Calculated properties

tetragonal Sn<sub>3</sub>PtPd<sub>4</sub>Sr<sub>2</sub> (P-4m2) | r²SCAN | absorptive part of the interband relative permittivity at 0.5 eV: 72 | absorptive part of the interband relative permittivity at 0.75 eV: 38 | absorptive part of the interband relative permittivity at 1 eV: 25 | absorptive part of the interband relative permittivity at 1.25 eV: 16 | absorptive part of the interband relative permittivity at 1.5 eV: 14 | absorptive part of the interband relative permittivity at 2 eV: 11
tetragonal SnRh<sub>2</sub>Y (P4/mmm) | r²SCAN | absorptive part of the interband relative permittivity at 3 eV: 8.4 | absorptive part of the interband relative permittivity at 5 eV: 10